Calculated properties

InGa4P2N2Sb in Imm2 by PET-OMat-S (machine-learned potential) (remark: doubtful: the cell and its end members may not have kept one structure) => mixing energy relative to InGa4P4Sb and InGa4N4Sb in the Imm2 structure 105.0 meV/atom